First-principles data

formula & space group & theory & result \\
\hline
Ra3Bi2O6 & I4/mmm & r2SCAN & m$_h$* (ab plane) 0.17 mₑ \\
CrB-type strontium monosilicide & - & BEEF-vdW & average DOS within approximately ±0.4 eV of the Fermi level 0.396 states/eV per atom \\